Calculated properties

compound & symmetry & theory & remark & result \\
\hline
Heusler Co2FeGe & Fm-3m & BEEF-vdW & - & unit cell volume (16 atoms) 192.2 Å³ \\
trigonal BaAl$_{2}$Si$_{2}$O$_{8}$ (barium aluminum silicate) & No. 147 & rigid-ion Morse (force field) & - & unit cell volume (Z = 1) 186.2 Å³ \\
tetragonal CsK$_{2}$I$_{3}$ & No. 139 & r²SCAN+D4 & - & unit-cell volume 591.9 Å³; number of formula units Z 2 \\
monoclinic CaSmNiFeO$_{6}$ & No. 7 & r²SCAN+U & - & conventional cell volume 217.2 Å³; number of atoms in the cell 20 \\
CaAg5Ga & I-4m2 & PET-OMAD-S (machine-learned potential) & - & volume of the unit cell 258.4 Å³; number of formula units Z 2; volume per atom 18.45 Å³ \\
monoclinic BaSnS$_{3}$ & No. 12 & SevenNet-l3i5 (machine-learned potential) & - & cell volume (20 atoms) 536.4 Å³ \\
orthorhombic HfTaV & No. 74 & HSE & - & unit cell volume (Z = 4) 217.2 Å³ \\
monoclinic Y$_{7}$In$_{2}$Se$_{3}$ & No. 12 & r²SCAN & doubtful & unit cell volume (Z = 2) 654.1 Å³ \\
monoclinic Ni$_{3}$Rh$_{8}$ & No. 12 & r²SCAN & - & conventional cell volume (22 atoms) 287.1 Å³ \\
monoclinic Na$_{2}$Li$_{2}$SnO$_{4}$ & No. 12 & TM & doubtful: the cell isn't fully relaxed & volume of the unit cell 212.8 Å³; number of atoms in the cell 18; volume per atom 11.82 Å³ \\
hexagonal NbSnS$_{4}$ & No. 187 & r²SCAN+D3(BJ) & - & unit cell volume (Z = 1) 126.0 Å³ \\
rhombohedral In$_{4}$BP$_{3}$As$_{2}$ & No. 160 & GGA-PBEsol & - & unit cell volume (hexagonal axes) 712.0 Å³; number of formula units Z 3; volume per atom 23.73 Å³ \\
orthorhombic BaSr & No. 65 & GGA-PBEsol & - & cell volume 217.9 Å³; number of atoms in the cell 4 \\
hexagonal HfCoSn & No. 189 & r²SCAN & - & cell volume V 155.1 Å³; number of atoms in the cell 9 \\
chalcopyrite BeGeP$_{2}$ & - & PET-OMat-S (machine-learned potential) & - & unit cell volume 283.8 Å³; number of formula units Z 4 \\
orthorhombic PdTaTe$_{5}$ & No. 63 & GGA-PBE & - & cell volume 843.4 Å³; number of atoms in the cell 28; volume per atom 30.12 Å³ \\
MoTiSr2O6 & I4/m & GGA-PBE & - & conventional cell volume (Z = 2) 250.6 Å³ \\
orthorhombic Ag$_{3}$Al & No. 65 & HSE & - & unit cell volume 136.2 Å³; number of atoms in the cell 8 \\
tetragonal LiGa$_{2}$AsS$_{2}$ & No. 119 & r²SCAN & - & cell volume V (12 atoms) 250.7 Å³ \\
orthorhombic Zr$_{3}$TiO$_{8}$ & No. 25 & GGA-PBEsol & - & unit cell volume (12 atoms) 129.7 Å³ \\
cubic WFe$_{4}$Zn & No. 216 & r²SCAN & - & unit-cell volume 299.8 Å³; number of atoms in the cell 24 \\
V3Zn2N & P4132 & r²SCAN & - & cell volume V 277.2 Å³; number of atoms in the cell 24 \\
tetragonal RbAuC$_{2}$ & No. 131 & HSE & - & cell volume (8 atoms) 224.7 Å³; volume per atom 28.08 Å³ \\
rhombohedral Bi$_{2}$ScTiO$_{6}$ & No. 146 & GGA-PBEsol & - & conventional cell volume (hexagonal axes) 380.2 Å³; number of atoms in the cell 30; volume per atom 12.67 Å³ \\